{"compound": "monoclinic KNiO2", "space_group": "C2/m", "method": "r²SCAN+U", "volume of the unit cell (Z = 4) [Å³]": 274.9}